First-principles data

* hexagonal Laves phase MgIr₂: r²SCAN+rVV10 cell volume V 192.4 Å³, number of formula units Z 4, volume per atom 16.03 Å³
* tetragonal SrPdZnAl₂ (space group I4mm): r²SCAN-L unit-cell volume (10 atoms) 203.9 Å³
* cubic Tl₂Mn₂O₇ (space group Fd3̄m): HSE06 unit-cell volume 957.4 Å³, number of atoms in the cell 88
* trigonal LaGa₂SiGe (space group P3m1): PBEsol unit cell volume 108.4 Å³, number of atoms in the cell 5
* Mg3Y3PtAuAl (space group P-6): MACE-MPA-0 (machine-learned potential) cell volume 205.5 Å³, number of formula units Z 1
* monoclinic Te₄O₁₁F₂ (space group C2/c): r2SCAN unit cell volume 791.5 Å³, number of atoms in the cell 68, volume per atom 11.64 Å³
* tetragonal MgAu₂GeS₄ (space group P4̄2c): r2SCAN conventional cell volume (Z = 2) 472.6 Å³
* trigonal BiRhTiO₆ (space group P312): r2SCAN conventional cell volume 105.9 Å³, number of formula units Z 1